Simulation summary

Al₃Zn intermetallic [Pm3̄m, no. 221] by GGA-PBE → unit cell volume (Z = 1) 65.01 Å³